r2SCAN + SOC gives Mg2BaCsF7 in P4/mmm, tetragonal a spin splitting ΔEVB of 0.00 meV, a VB spin-splitting coefficient α of 0.00 eV Å, a spin-splitting energy ΔE (CB) of 0.00 meV and a spin-splitting strength α in the conduction band of 0.00 eV Å.
DFT (r2SCAN) gives Ga4Co5Mn in P4/mmm, tetragonal a ΔEf of -0.20 eV/atom.
r2SCAN+rVV10 gives trigonal La2O3 (01-11) with a cubic NiAl (110) overlayer (remark: this method failed a lab check: work of separation) a work of separation of 1.10 J m⁻².
r2SCAN+rVV10 gives a-Ge32Te18Se12S38 (at.%) (remark: a learned potential made the glass) a harmonic vibrational heat capacity per unit mass at 500 K of 0.355 J/(g K) and a harmonic vibrational heat capacity per unit mass at 600 K of 0.359 J/(g K).